First-principles data

According to r2SCAN, tetragonal Ca3Mg4Sr (No. 123) has a modulus of elasticity in shear of 14.8 GPa, a Young's modulus of 37.0 GPa, a Poisson's ratio ν of 0.25, a crystallographic density Dx of 1.94 g cm⁻³, a modulus of hydrostatic compression of 24.8 GPa and a universal anisotropy of 2.8.
According to r2SCAN+rVV10, R-3m MoB2(10-14) on P63/mmc WB2(0001) has a separation work of 5.11 J/m2, a minimum distance across the interface d_min of 2.21 Å and a contact potential difference Φ(film) − Φ(substrate) of -0.0733 eV.
According to r2SCAN+rVV10, CePuH2I4 (P-6m2) has a me* of 12.00 mₑ.
According to r2SCAN, trigonal F6Mg2Sn (No. 162) has an in-plane (ab) electron effective mass of 0.82 mₑ and an electron effective mass along the c axis of 0.72 mₑ.
According to HSE06+D3(BJ), a 2D sheet of rhombohedral Pt3Se5Te (No. 146) (2-layer) has a theoretical Eg (direct) of 0.883 eV.
According to r2SCAN, monoclinic Al3C3Ti4Y2 (No. 15) has a principal component of the electric field gradient at the yttrium site of 4.34 ×10²¹ V/m² and an electric field gradient asymmetry η at the yttrium nucleus of 0.29.
According to r2SCAN+rVV10, amorphous Bi46W40Te14 oxide (remark: a learned potential made the glass; this method failed its lab check; its conductivities tend to be low) has an Allen–Feldman thermal conductivity κAF at T = 600 K of 0.486 W/m-K.
According to r2SCAN+rVV10, monoclinic Np2Rb2S6Ti (No. 12) has a magnetic moment of 0.7 μB/atom.
According to r2SCAN+rVV10, R-3m RbLuS2(10-14) deposited on Pm-3m BaSnO3(110) has a separation work of 0.855 J/m2, a minimum distance across the interface d_min of 2.16 Å and an interface dipole barrier of -0.105 eV.
At the r2SCAN level, orthorhombic BaIn2N2Sr (No. 74) shows a lowest zone-center optical phonon frequency (negative if imaginary) of 55.80 1/cm.
According to r2SCAN+rVV10, monoclinic C11H22N2S4 (No. 4) has an E_hull of 116 meV/atom, an E_coh of 4.17 eV/atom and a crystallographic density Dx of 1.38 g cm⁻³.
According to r2SCAN, rhombohedral Pt4SbSrZn (No. 148) has an unscreened Drude ħω_p of 2.22 eV, a smallest principal value of unscreened ħω_p of 1.92 eV, a lowest volume plasmon energy Ep of 13.11 eV, a solar absorptance αs (opaque) of 41 %, a daylight transmittance of a 10 nm film of 18 % and a width of the photon-energy range with hyperbolic dispersion of 0.00 eV.
According to r2SCAN+U+rVV10, LiMnVO4 (Pnma) has a bulk modulus B0 of 84 GPa.
At the r2SCAN level, Mg2Pt3Sn2 (R3m) shows a N(EF) of 0.38 per eV per atom.
According to r2SCAN, KNaTiO3 (C2/c) (at 600 K) has an upper cut-off frequency enclosing 50% of the integrated spectral thermal conductivity κ(ω) for 100 nm grains of 85 1/cm and an upper cut-off frequency enclosing 90% of the integrated spectral thermal conductivity κ(ω) for 100 nm grains of 513 1/cm.
According to PET-MAD-S 1.6 (machine-learned potential), tetragonal Pt3YZr2 (No. 123) has a highest Γ-point phonon frequency of the simulation cell of 186.2 1/cm.
According to r2SCAN, orthorhombic LaMgPtZn2 (No. 44) has an intensity reflection coefficient at 450 nm of 51 %, an intensity reflection coefficient at 550 nm of 60 %, an intensity reflection coefficient at 633 nm of 63 % and an intensity reflection coefficient at 650 nm of 65 %.
According to r2SCAN, tetragonal BaGe2IrRh (No. 119) has a N(EF) of 0.21 per eV per atom.
At the r2SCAN level, Y2HfN3 (P-3m1) shows a N(EF) of 0.18 per eV per atom.
According to r2SCAN, monoclinic C6Ta5Ti (No. 12) has a volume-specific absorption cross-section σ_abs/V of a small sphere in H₂O (400–700 nm) of 24 μm²/μm³ and a volume-specific absorption cross-section σ_abs/V of a small sphere in H₂O (700–1350 nm) of 5.5 μm²/μm³.
According to r2SCAN, rhombohedral Bi2CaO6Sn (No. 146) (remark: signs depend on the cell's orientation) has a Pockels coefficient r51 of -12.6 pm/V, a Pockels coefficient r13 of -11.8 pm/V, a Pockels coefficient r33 of -11.0 pm/V, a Pockels coefficient r22 of -7.65 pm/V, a Pockels coefficient r41 of -3.78 pm/V and a Pockels coefficient r11 of -3.59 pm/V.
At the r2SCAN + SOC level, rhombohedral CdCl4Mn (No. 166) shows a magnetocrystalline anisotropy coefficient of -0.15 MJ/m³, a magnetocrystalline anisotropy energy of -0.13 meV per magnetic atom and a spin-only magnetisation of 0.41 T.
At the r2SCAN with HSE06 band edges level, As-site Mo in rhombohedral As2Ba3O8 (No. 166) shows an unpaired electron count at charge +1 of 0.00, an unpaired electron count at charge 0 of 1 and an unpaired electron count at charge -1 of 0.00.
At the r2SCAN level, Nb5W4 (I4/mmm) shows an unscreened Drude ħω_p of 6.59 eV, a smallest principal value of unscreened ħω_p of 6.09 eV, a lowest volume plasmon energy Ep of 14.38 eV, a negative of the ratio of the real to the imaginary part of the permittivity at 633 nm of 0.10, a solar absorptance αs (opaque) of 33 % and a daylight transmittance of a 10 nm film of 19 %.
At the r2SCAN+rVV10 with HSE06 band edges level, P63cm YInO3(10-10) on Fm-3m PbSe(100) shows an Ev(film) - Ev(substrate) of -2.69 eV.
At the r2SCAN level, monoclinic Ca2HfO6Ta (No. 14) shows a modulus of elasticity in shear of 73 GPa and a Young's modulus of 193 GPa.
According to r2SCAN, monoclinic BiS8Ti4 (No. 5) has an E_hull of 56 meV/atom, an E_coh of 4.76 eV/atom, a crystallographic density Dx of 3.90 g cm⁻³ and a SOC-corrected formation energy of -1.302 eV/atom.
According to N12-SX, the (11-20) surface of rhombohedral Cl6NbRb (No. 148) (4.7-Å-thick slab) has a CBM depth below vacuum of 4.6 eV.
At the r2SCAN level, orthorhombic AlF8HgLi2 (No. 65) shows a magnetic moment of 0.0 μB/atom.
At the r2SCAN+rVV10 level, monoclinic InRb3S6Y2 (No. 12) shows a nearest-neighbour bond length d(In–S) of 2.69 Å, a nearest-neighbour bond length d(Y–S) of 2.76 Å and a nearest-neighbour bond length d(Rb–S) of 3.27 Å.
According to r2SCAN, Li2CdIrF8 (Cmmm) has an effective density of states in the valence band at 300 K of 3.4e+20 per cm³, a spacing between the uppermost valence band and the next one of like spin of 0.43 eV and an energy separation between the spin-up and spin-down valence-band maxima of 0.30 eV.
According to rVV10, monoclinic Br5ILi2Te (No. 8) (ε_[100] = -2%, uniaxial) has a theoretical Eg (direct) of 1.827 eV.